Calculated properties

We ran r²SCAN+rVV10 on α-MoGe$_2$(001)/orthorhombic NbB(010), lattice match 2 and found that its work of interfacial separation is 4.60 J/m², its shortest film–substrate distance is 2.44 Å and its contact potential is 0.156 eV.
We ran r²SCAN+rVV10 on L12 NbRh$_3$(110)/cubic TiC(100), lattice match 2 and found that its work of interfacial separation is 3.19 J/m², its shortest film–substrate distance is 2.02 Å and its contact potential is -0.271 eV.
We ran r²SCAN+rVV10 on Ta(110) on AlF3(10−10) (rhombohedral trifluoride structure) (remark: this method failed a lab check: a work of adhesion's change between two substrates) and found that its work of separation (WoS) is 1.29 J/m², its work of adhesion (limited to the metal's work of cohesion) is 1.29 J/m² and its contact angle θ is 123 deg.
When P63/m Ba4Ta2O9(0001) on R-3m Ca2Pt3O8(0001) is calculated with r²SCAN+rVV10, the work of interfacial separation is 1.19 J/m², the shortest film–substrate distance is 2.31 Å and the interface dipole potential is -2.18 eV.
When Pm-3m TbHg(110) on P-3m1 PtSe2(0001) is calculated with r²SCAN+rVV10, the work of interfacial separation is 1.51 J/m², the shortest film–substrate distance is 2.73 Å and the contact potential is -1.28 eV.
We ran r²SCAN+rVV10 on tetragonal Sr$_3$SiO$_5$(110)/trirutile MgTa$_2$O$_6$(101) and found that its work of interfacial separation is 1.19 J/m², its shortest film–substrate distance is 1.86 Å and its interface dipole potential is -2.42 eV.
When Cmcm Ta3N5(110) on I-42d MgGeP2(100) is calculated with r²SCAN+rVV10, the work of interfacial separation is 1.18 J/m², the shortest film–substrate distance is 1.70 Å and the interface dipole potential is -1.21 eV.
When cubic ZrO$_2$(111)/monoclinic V$_2$O$_5$(001) is calculated with r²SCAN+rVV10, the work of interfacial separation is 0.45 J/m², the shortest film–substrate distance is 2.35 Å and the interface dipole potential is -0.05 eV.
When cubic ScSe(100)/trigonal CaSb$_2$O$_6$(10-12) is calculated with r²SCAN+rVV10 (remark: this method failed a lab check: work of separation), the work of interfacial separation is 2.63 J/m².
When tetragonal WB(001)/cubic TiC(100) is calculated with r²SCAN+rVV10, the work of interfacial separation is 4.76 J/m², the shortest film–substrate distance is 2.10 Å and the contact potential is 0.165 eV.
We ran r²SCAN+rVV10 on NiAl(110) on HfSi2(101) (C49 structure) (remark: this method failed its lab check) and found that its work of separation (WoS) is 2.71 J/m², its work of adhesion (limited to the metal's work of cohesion) is 2.71 J/m² and its contact angle θ is 69 deg.
We ran r²SCAN+rVV10 on P-3m1 SnS2(0001) on P63mc CdSe(10-10) and found that its work of interfacial separation is 0.20 J/m², its shortest film–substrate distance is 3.25 Å and its interface dipole potential is -0.10 eV.
When bcc K(110)/orthorhombic Ni$_3$B(011) is calculated with r²SCAN+rVV10, the work of interfacial separation is 1.47 J/m², the shortest film–substrate distance is 3.03 Å and the contact potential is -2.51 eV.
We ran r²SCAN+rVV10 on cubic GaP(100)/hexagonal MgTe(11-20) and found that its work of interfacial separation is 0.901 J/m², its shortest film–substrate distance is 2.54 Å and its interface dipole potential is -0.349 eV.
When hexagonal MoS$_2$(0001)/tetragonal SrS$_2$(112) is calculated with r²SCAN+rVV10, the work of interfacial separation is 0.425 J/m², the shortest film–substrate distance is 2.97 Å and the interface dipole potential is 0.750 eV.
When hexagonal Tm(10-10)/orthorhombic GeS(100) is calculated with r²SCAN+rVV10 (remark: this method failed a lab check: work of separation), the work of interfacial separation is 2.40 J/m².
When orthorhombic Mg$_2$SiO$_4$(010)/tetragonal SnO$_2$(100), lattice match 2 is calculated with r²SCAN+rVV10, the work of interfacial separation is 1.84 J/m², the shortest film–substrate distance is 1.94 Å and the interface dipole potential is -1.73 eV.
We ran r²SCAN+rVV10 on cubic LuPd(110)/cubic CoSi$_2$(111) and found that its work of interfacial separation is 3.21 J/m², its shortest film–substrate distance is 2.44 Å and its contact potential is -1.64 eV.
We ran r²SCAN+rVV10 on P6/mmm ThNi2(10-10) on P63/mmc MnAs(10-10), fit 2 and found that its work of interfacial separation is 3.14 J/m², its shortest film–substrate distance is 2.30 Å and its contact potential is -0.278 eV.
When cubic Si(100)/tetragonal MgSiAs$_2$(001), lattice match 3 is calculated with r²SCAN+rVV10, the work of separation (WoS) is 2.02 J/m², the shortest cross-interface distance d$_{min}$ is 2.37 Å and the interface dipole energy is 0.38 eV.
When the hexagonal Mg(0001)/orthorhombic Ag₂BaSnSe₄(010) interface is calculated with r²SCAN+rVV10 (remark: this method failed a lab check: work of separation), the work of interfacial separation is 1.06 J/m².
We ran r²SCAN+rVV10 on cubic ZrN(100)/cubic LaAlO$_3$(110) (remark: this method failed a lab check: work of separation) and found that its work of interfacial separation is 1.65 J/m².
When hexagonal BeO(11-20)/rhombohedral GeTe(11-20) is calculated with r²SCAN+rVV10, the work of interfacial separation is 0.26 J/m², the shortest film–substrate distance is 3.21 Å and the interface dipole potential is 0.01 eV.
When cubic Ca(111)/MAX-phase Ti$_2$AlN(0001) is calculated with r²SCAN+rVV10, the work of interfacial separation is 2.29 J/m², the shortest film–substrate distance is 3.01 Å and the contact potential is -1.75 eV.